Simulation summary

1. Hf₂InNi₂Sb (I4̄2d, No. 122), (110)-oriented surface, spin-paired calculation: r²SCAN workfunction 4.1 eV
2. Ag₂Au₂In (C2/c, No. 15), (112)-oriented surface: r²SCAN workfunction 4.6 eV
3. Sb₂SiZr₆ (P6̄2m, No. 189), (112̄0)-oriented surface, terminated by 2 Zr, with SiSb₂ beneath: r²SCAN workfunction 3.2 eV
4. BiCdSb (P3m1, No. 156), (112̄0)-oriented surface, d_slab = 8.5 Å: LDA (remark: doubtful) workfunction 4.5 eV
5. AsSY₂ (R3̄m, No. 166), (101̄4)-oriented surface: r²SCAN workfunction 2.7 eV
6. Co₂ScSi₂ (I4/mmm, No. 139), (001)-oriented surface, Si-terminated, with 2 Co beneath: r²SCAN workfunction 4.6 eV
7. Ir₄Mg₃Ta (P4/mmm, No. 123), (113)-oriented surface: r²SCAN workfunction 4.3 eV
8. Sc2CrB6 (Pbam), (110) surface, ending in Sc over B, half a plane of B, B and Sc: r²SCAN workfunction 4.2 eV
9. divanadium phosphide (Pnma, No. 62), (210)-oriented surface: r²SCAN workfunction 4.4 eV
10. FeNbSe₂ (P2₁/c, No. 14), sheet, thickness 1 layer: r²SCAN+D3(BJ) workfunction 4.7 eV
11. Au₇CaSr₁₂ (R3̄, No. 148), (112̄0)-oriented surface: r²SCAN workfunction 2.6 eV
12. BaP₂Pd₃ (C2/m, No. 12), (101̄)-oriented surface: r²SCAN workfunction 2.7 eV
13. Ti3AlO (Cmcm), (010) surface, ending in 2 Ti over 2 Al: r²SCAN workfunction 3.5 eV
14. ditantalum silicide (I4/mcm, No. 140), (001)-oriented surface: r²SCAN workfunction 4.6 eV
15. OsPt₂Sc₈ (C2/m, No. 12), (201̄)-oriented surface: r²SCAN workfunction 3.3 eV
16. CPV₂ MAX phase (P6₃/mmc, No. 194), (0001)-oriented surface, V-terminated, with C beneath: r²SCAN workfunction 4.5 eV